{"formula": "MnCoPdNi", "sg": "Pmm2, No. 25", "xc": "PBE", "remark": "another spin order may be lower", "net moment per formula unit [μB]": 6.22}
{"formula": "KPaCl6", "sg": "F-43m, No. 216", "xc": "r²SCAN+rVV10", "net moment per formula unit [μB]": 0.00}
{"formula": "K3US4", "sg": "P2/c, No. 13", "xc": "r²SCAN+rVV10", "net moment per formula unit [μB]": 0.00}
{"formula": "TaCo4Ga3", "sg": "I4/mmm", "xc": "PBEsol", "net moment per formula unit [μB]": 2.25}